DFT results

PBE run on rock-salt SrS (Fm-3m) finished: conventional cell volume (8 atoms) = 225.7 Å³, volume per atom = 28.22 Å³
SG4 run on TiAuAl (Cmcm) finished: unit-cell volume (12 atoms) = 191.1 Å³, volume per atom = 15.93 Å³